Simulation summary

- FeAl5 [P-62m]: GGA-PBEsol cell volume V (Z = 1) 84.49 Å³
- CuBe4O4F [P-3m1]: r2SCAN+U cell volume V (Z = 1) 77.80 Å³
- molybdenum diphosphide (MoP2) [Cmc21]: vdW-DF-cx cell volume V (Z = 4) 176.0 Å³, volume per atom 14.67 Å³
- SrIrSi [P4/nmm]: r²SCAN cell volume V 147.8 Å³, number of formula units Z 2, volume per atom 24.63 Å³